DFT results

Al3Cm3Si3O12N2 (space group C2, No. 5) | r²SCAN | volume of the unit cell 531.3 Å³ | number of atoms in the cell 46
Hg2ZnAu2Y2 (space group P-1, No. 2) | r²SCAN | volume of the unit cell 151.4 Å³ | number of formula units Z 1
CuPt5P (space group P4/mmm, No. 123) | r²SCAN | volume of the unit cell (7 atoms) 104.1 Å³
ScNaGeO4 (space group I-4, No. 82) | r²SCAN | volume of the unit cell 225.5 Å³ | number of formula units Z 2 | volume per atom 16.10 Å³
AlSiS3 (space group P-31m, No. 162) | SevenNet-l3i5 (machine-learned potential) | volume of the unit cell (10 atoms) 195.6 Å³
Sc2LaN3 (space group P21/m, No. 11) | r²SCAN | volume of the unit cell (Z = 12) 1087 Å³
Al3Ga3InAs7 (space group R3m, No. 160) | GFN1-xTB (tight binding) | volume of the unit cell (hexagonal axes, Z = 3) 972.8 Å³ | volume per atom 23.16 Å³
tetraiodomethane (CI4) (space group I-42m, No. 121) | r²SCAN+D4 | volume of the unit cell (10 atoms) 379.5 Å³
SnMn5O12 (space group C2/m, No. 12) | r²SCAN+U+rVV10 | volume of the unit cell 390.2 Å³ | number of formula units Z 2 | volume per atom 10.84 Å³
WTa (space group Cmme, No. 67) | PET-OMat-S (machine-learned potential) | volume of the unit cell (8 atoms) 136.9 Å³
KZn3(CO3)4 (space group R32) | r²SCAN | volume of the unit cell (hexagonal axes) 641.4 Å³ | number of formula units Z 3
Cs2ThI6 (space group Fm-3m) | GGA-PBEsol | volume of the unit cell (Z = 4) 1682 Å³